[DFT (r2SCAN)] AuCaPd2 [P4/mmm, tetragonal]: size of the Pd NMR quadrupolar coupling C_Q = 142 MHz, highest Pd NQR frequency = 42.5 MHz
[DFT (r2SCAN)] ClF3PtRb2 [Amm2, orthorhombic]: size of the Cl NMR quadrupolar coupling C_Q = 41.9 MHz, highest Cl NQR frequency = 20.9 MHz
[DFT (r2SCAN)] CuKNa4O2S [P4/mmm, tetragonal]: size of the Na NMR quadrupolar coupling C_Q = 7.32 MHz, highest Na NQR frequency = 3.67 MHz, principal EFG component V_zz at the Cu site = -9.51 ×10²¹ V/m², Cu-site field-gradient asymmetry parameter = 0.00, size of the Cu NMR quadrupolar coupling C_Q = 50.6 MHz, highest Cu NQR frequency = 25.3 MHz
[r²SCAN+rVV10] Ba2InLaTe5 [Cmc2_1, orthorhombic]: size of the In NMR quadrupolar coupling C_Q = 136 MHz, highest In NQR frequency = 20.9 MHz
[DFT (r2SCAN)] BaNi2P2Sr [P-3m1, trigonal]: size of the Sr NMR quadrupolar coupling C_Q = 37.7 MHz, highest Sr NQR frequency = 6.28 MHz, principal EFG component V_zz at the P site = -1.28 ×10²¹ V/m², P-site field-gradient asymmetry parameter = 0.00
[r²SCAN+rVV10] AsKP2S6 [P2_1, monoclinic]: size of the As NMR quadrupolar coupling C_Q = 103 MHz, highest As NQR frequency = 51.3 MHz
[DFT (r2SCAN)] Mg2Zn3Ga4 [Fmmm]: size of the Ga NMR quadrupolar coupling C_Q = 11.4 MHz, highest Ga NQR frequency = 6.20 MHz
[DFT (r2SCAN)] ZrRh3Al2 [P4/mmm]: size of the Al NMR quadrupolar coupling C_Q = 1.13 MHz, highest Al NQR frequency = 0.339 MHz